Simulation summary

GGA-PBE predicts that Dy7V4InGe12 in No. 83 has a cell volume (24 atoms) of 492.0 Å³. SevenNet-l3i5 (machine-learned potential) gives Mn3CuZn4 in No. 65 a cell volume of 216.4 Å³ and a number of atoms in the cell of 16. r²SCAN predicts that ZnAu2F8 in No. 14 has a cell volume (22 atoms) of 308.2 Å³. r²SCAN predicts that Na5Pd6Pb3 in No. 8 has a cell volume of 595.3 Å³ and a number of formula units Z of 2. PET-OMat-S (machine-learned potential) gives EuMg2Ge2 in No. 139 a cell volume (10 atoms) of 228.6 Å³ and a volume per atom of 22.86 Å³. HSE gives Cu2TiO3 in No. 123 a cell volume of 1535 Å³ and a number of atoms in the cell of 48. GGA-PBE predicts that Ag in Fm-3m has a cell volume (4 atoms) of 71.25 Å³. r²SCAN predicts that Li2Na2HfTe4 in No. 21 has a cell volume of 960.0 Å³ and a number of atoms in the cell of 18. MACE-MPA-0 (machine-learned potential) predicts that CoNi2Se4 in No. 12 has a cell volume of 232.8 Å³, a number of atoms in the cell of 14 and a volume per atom of 16.63 Å³. r²SCAN predicts that NiAlSi in No. 216 has a cell volume of 164.5 Å³, a number of atoms in the cell of 12 and a volume per atom of 13.71 Å³.